crystal; space group; case; functional; remark; result
PdGeS₃; Pnnm, No. 58; -; hybrid DFT (HSE06); -; calculated band gap 2.30 eV
IrCo₅; P4/mmm, No. 123; -; DFT (LDA); doubtful: it includes the strain energy of another functional's geometry; energy of formation 0.07 eV/atom
LiVPtCd; F-43m; -; DFT (LDA); -; "shear modulus (Hill average) 52.04 GPa; Young's modulus (Hill average) 140.4 GPa; elastic constant C11 190.6 GPa; elastic constant C12 137.2 GPa; elastic constant C44 81.10 GPa"
La3Au3BiSb3; C2; -; hybrid DFT (HSE06); -; energy of formation -1.06 eV/atom
GaV₂C; P6₃/mmc, No. 194; -; PBEsol+DMFT; -; "largest lasting moment of a d shell in the paramagnet 0.119 μB; largest instantaneous moment of a d shell 1.794 μB; mass enhancement of the quasiparticles 1.213"
Mn₂Au (110) covered by NiAl (111); -; -; r²SCAN+rVV10; -; "work of separation 2.93 J/m²; shortest distance across 2.28 Å; contact potential -0.24 eV"
Bi₂Sr₂O₂Te₃; C2/m, No. 12; holes; r²SCAN + spin-orbit coupling; The undoped crystal's own electrons and holes change the coefficient by 10 μV/K or more up to 10¹⁹ per cm³ at 900 K, and the second set's often at heavier doping and lower temperature too. Those values hang on the gap, and on giving electrons and holes the same relaxation time. r2SCAN usually makes a gap too narrow. HSE06 gives these bands a gap of 0.84 eV; "highest power factor over relaxation time (600 K) 29 ×10¹⁰ W/(m K² s); highest power factor over relaxation time (900 K) 47 ×10¹⁰ W/(m K² s)"
antiperovskite AuRb₃O; -; -; r²SCAN+rVV10 shifted to the HSE06 gap; -; "refractive index at long wavelengths 2.09; electronic permittivity 4.38; refractive index at 589 nm 1.81; onset of direct absorption at 1 per μm 1.08 eV; calculated onset above band gap 0.09 eV; onset of direct absorption at 10 per μm 3.89 eV"
RbCrVS3; P21/m; -; r²SCAN shifted to the HSE06 gap; -; "refractive index at long wavelengths 3.12; electronic permittivity 9.76; birefringence at long wavelengths 1.130; birefringence at 589 nm 0.603; onset of direct absorption at 1 per μm 1.02 eV; calculated onset above band gap 0.79 eV"
HfSc₂SiO₇; Cm, No. 8; V(Hf)⁰ center, calculated in a cell of 44 atoms; hybrid DFT (HSE06); -; "mean outward shift of the defect site's first shell of neighbours 0.166 Å; largest shift of a host atom 0.632 Å"
HgSr₂As₂; Cmc2₁, No. 36; -; Boltzmann equation in r²SCAN+rVV10; -; "share of the lattice thermal conductivity that is tunnelling between modes at 300 K by the Boltzmann equation in r2SCAN 10.95 %; ratio of the best direction's lattice thermal conductivity to the worst's at 300 K by the Boltzmann equation in r2SCAN 1.89; lattice thermal conductivity in its worst direction at 300 K by the Boltzmann equation in r2SCAN 0.82 W/(m K); mean width of the phonons, as a share of their frequency, at 300 K by the Boltzmann equation in r2SCAN 2.75 %; mean lattice thermal conductivity at 300 K by the Boltzmann equation in r2SCAN 1.17 W/(m K)"
Ag (001)/Ti₂N (101) stack; -; -; r²SCAN+rVV10; -; "work of separation 2.41 J/m²; work of adhesion (at most twice the metal's surface energy) 2.41 J/m²; contact angle 30 degrees; spacing 2.05 Å"
Ge₃₀Te₂₈Se₄₂ glass (at.%); -; -; r²SCAN+rVV10; "a learned potential made the glass; this method failed its lab check; its conductivities tend to be low"; "Allen-Feldman thermal conductivity (100 K) 0.120 W/(m K); Allen-Feldman thermal conductivity (150 K) 0.126 W/(m K); Allen-Feldman thermal conductivity (200 K) 0.128 W/(m K); Allen-Feldman thermal conductivity (250 K) 0.130 W/(m K); Allen-Feldman thermal conductivity (400 K) 0.131 W/(m K); Allen-Feldman thermal conductivity (500 K) 0.132 W/(m K)"
Ag (100) covered by BeO (112̄0); -; -; r²SCAN+rVV10; this method missed its lab check; static permittivity of the film along the normal 6.70
TcCu₂KBr₈; P1̄, No. 2; -; r²SCAN+rVV10 shifted to the HSE06 gap; -; "refractive index at long wavelengths 2.49; electronic permittivity 6.22; refractive index at 589 nm 2.16; birefringence at long wavelengths 0.419; birefringence at 589 nm 0.722; onset of direct absorption at 1 per μm 0.91 eV"
Pd₂Rh; Immm, No. 71; -; DFT (r2SCAN); -; "plasma frequency 6.30 eV; rms Fermi velocity 5.74 ×10⁵ m/s; resistivity times mean free path 8.66 ×10⁻¹⁶ Ω m²; lowest plasma frequency 6.06 eV; highest plasma frequency 6.73 eV; resistivity times mean free path along best axis 7.17 ×10⁻¹⁶ Ω m²"
OsKCsBr₆; C2, No. 5; -; r²SCAN+rVV10 shifted to the HSE06 gap; -; "refractive index at 589 nm (perpendicular to the ab plane) 2.02; refractive index at 589 nm (along a) 2.17; refractive index at 589 nm (along b) 2.25"
PuCsSbO₆; Imma, No. 74; -; DFT (r2SCAN); -; sizes of spin moments (with spin-orbit coupling, Pu) 1.82 μB
NaZr2(PO4)3; R-3c; -; r²SCAN shifted to the HSE06 gap; -; "refractive index at 589 nm (across c) 1.66; refractive index at 589 nm (along c) 1.68"
AlAgSeS; I2₁2₁2₁, No. 24; (101) surface, outermost layer Ag, subsurface S, from the bulk band edges; DFT (r2SCAN); -; surface electron affinity 3.87 eV
V₆O₁₃; Fmmm, No. 69; -; DFT (r2SCAN); the magnetic order is undecided; "largest atomic moment 0.77 μB; magnetisation 0.00 T; size of the spin polarisation at Fermi level 0.00 %; lead of parallel spins over the best other order -1 meV per magnetic atom"
AlRhFeZr; F4̄3m, No. 216; -; DFT (r2SCAN); without LO-TO splitting; top optical phonon 291 cm-1
C₁₀H₁₃O₁₁Pr; P1̄, No. 2; -; hybrid DFT (HSE06); 4f levels left out; calculated least direct gap 4.32 eV
testibiopalladite (PdSbTe); -; -; DFT (r2SCAN); metallic, and in good metals electrons carry most of the heat; "electronic thermal conductivity by Wiedemann Franz at 300 K 25 W/(m K); bulk over shear modulus 2.39; longitudinal sound speed 4.03 km/s; transverse sound speed 2.09 km/s; mean sound speed 2.34 km/s; Debye temperature 241 K; minimum lattice thermal conductivity 0.55 W/(m K)"